At the MACE-MPA-0 (machine-learned potential) level, AuF3 (P6322) shows a unit cell volume (8 atoms) of 125.7 Å³.
At the DFT (r2SCAN) level, AuN4ScW2 (P63/mmc) shows a unit cell volume (16 atoms) of 180.3 Å³.
According to DFT (r2SCAN), AuF6Li2 (P42/mnm) has a unit cell volume (18 atoms) of 207.4 Å³.
At the SevenNet-0 (machine-learned potential) level, MoW2Co (Ama2) shows a unit cell volume of 237.0 Å³ and a number of formula units Z of 4.
At the PBE+D3(BJ) level, wurtzite zinc selenide shows a unit cell volume (Z = 2) of 91.55 Å³.
According to DFT (r2SCAN), Co4NiPt (P21/m) has a unit cell volume of 138.7 Å³, a number of formula units Z of 2 and a volume per atom of 11.56 Å³.
At the r2SCAN+U level, CuFNbO3 (P-1) shows a unit cell volume (Z = 2) of 138.8 Å³ and a volume per atom of 11.57 Å³.
According to DFT (r2SCAN), IrMoPd (P-3m1) has a unit cell volume of 88.86 Å³ and a number of atoms in the cell of 6.
According to CHGNet 0.3.0 (machine-learned potential), Cu3Au-type NiPt3 (remark: not the ground state) has a unit cell volume (Z = 1) of 58.61 Å³.
According to DFT (PBE), L21 GeMnNi2 has a unit cell volume of 195.8 Å³ and a number of formula units Z of 4.
At the PET-MAD-S 1.6 (machine-learned potential) level, HgIn2Te4 (I-4) shows a unit cell volume of 506.4 Å³ and a number of atoms in the cell of 14.
According to DFT (PBEsol), Mo2TaW3 (P4/mmm) has a unit cell volume (Z = 1) of 95.08 Å³.
At the r2SCAN+rVV10 level, BeGeAs2 (I-42d) shows a unit cell volume (16 atoms) of 314.1 Å³.
At the DFT (r2SCAN) level, CaInPd (P-62m) shows a unit cell volume of 202.7 Å³ and a number of formula units Z of 3.
At the DFT (PBEsol) level, Ag4Si (I-42m) shows a unit cell volume of 174.2 Å³ and a number of atoms in the cell of 10.
According to DFT (r2SCAN), CePmS3 (Pnma) has a unit cell volume (20 atoms) of 477.4 Å³ and a volume per atom of 23.87 Å³.
According to DFT (PBE), gallium nitride (P63/mmc) has a unit cell volume (4 atoms) of 39.87 Å³ and a volume per atom of 9.967 Å³.
According to DFT-LDA, rock salt indium arsenide (Fm-3m) has a unit cell volume (Z = 4) of 177.1 Å³ and a volume per atom of 22.14 Å³.
According to MACE-MPA-0 (machine-learned potential), Pb3Se4Zn (Pm-3m) has a unit cell volume of 221.8 Å³ and a number of atoms in the cell of 8.
At the DFT (PBEsol) level, ordered SrRhGe0.5Si0.5 (P4mm) shows a unit cell volume (6 atoms) of 141.4 Å³ and a volume per atom of 23.56 Å³.
According to DFT (PBEsol), Ir3Nb4Pt (P2/m) has a unit cell volume (8 atoms) of 124.8 Å³.
According to TM, CrMo2N4Nb (P-3m1) has a unit cell volume (Z = 1) of 77.92 Å³.
According to DFT (PBE), AlCo2Cu (P3m1) has a unit cell volume of 48.31 Å³ and a number of atoms in the cell of 4.
At the r2SCAN+rVV10 level, Pt3BrCl5 (P21) shows a unit cell volume (18 atoms) of 407.7 Å³ and a volume per atom of 22.65 Å³.